Calculated properties

Task: estimate the r2SCAN+rVV10 result for In2ZrBr6 in P4/mnc (remark: has imaginary modes; without LO-TO splitting).
Answer: top zone-centre optical mode 228 cm^-1

Q: What does DFT-PBEsol give for CaCdGe in P4/nmm?
A: The softest optical mode frequency at q = 0 (negative if unstable) is 85.75 cm^-1.

Task: estimate the r2SCAN+rVV10 result for SrPb2MgCl8 in P2/m.
Answer: hole effective mass mh* at 20° to the [101] axis 0.63 m_e, hole effective mass mh* at 22° to the [10−1] axis 1.9 m_e and hole effective mass along the b axis 4.6 m_e

Q: What does DFT-HSE06 give for the Rh_{Si} defect in Nb3Si2 in P4/mbm (1 out of 12)?
A: The density of states within about 0.4 eV of the Fermi energy is 0.372 states/eV per atom.